First-principles data

Crystal	Space group	Method	Remark	ΔH_mix relative to La2Sc (Immm) and La2Hf (Immm) [meV atom⁻¹]
La6Hf2Sc	Immm	LAK	doubtful: it includes the strain energy of another functional's geometry	-4.093